1. plutonium tetraboride (PuB<sub>4</sub>) in P4/mbm: r2SCAN meta-GGA colour CIELAB (L*) 75, colour CIELAB (a*) -1, colour CIELAB (b*) 7, colour CIELAB (C*) 7
2. Sr<sub>2</sub>Rh<sub>5</sub>B<sub>2</sub> in R-3m: r2SCAN meta-GGA colour CIELAB (L*) 76, colour CIELAB (a*) 2, colour CIELAB (b*) 9, colour CIELAB (C*) 9
3. La6Mg5Bi in Cmmm: r2SCAN meta-GGA colour CIELAB (L*) 81, colour CIELAB (a*) 1, colour CIELAB (b*) 7, colour CIELAB (C*) 7
4. Cs<sub>3</sub>YTh<sub>2</sub>S<sub>6</sub> in C2/m: r2SCAN+rVV10 colour CIELAB (L*) 39, colour CIELAB (a*) 7, colour CIELAB (b*) -1, colour CIELAB (C*) 7
5. Nb<sub>5</sub>C<sub>2</sub> in C2/c: r2SCAN meta-GGA colour CIELAB (L*) 78, colour CIELAB (a*) 0.00, colour CIELAB (b*) 2, colour CIELAB (C*) 2
6. ScAu2Al2 in P4/nmm: r2SCAN meta-GGA colour CIELAB (L*) 76, colour CIELAB (a*) 1, colour CIELAB (b*) -2, colour CIELAB (C*) 2
7. HfZr<sub>3</sub>Ge<sub>2</sub>C<sub>2</sub> in P3m1: r2SCAN meta-GGA colour CIELAB (L*) 77, colour CIELAB (a*) 0.00, colour CIELAB (b*) 1, colour CIELAB (C*) 1
8. Zr<sub>4</sub>NiRu in I422: r2SCAN meta-GGA colour CIELAB (L*) 80, colour CIELAB (a*) 0.00, colour CIELAB (b*) 2, colour CIELAB (C*) 2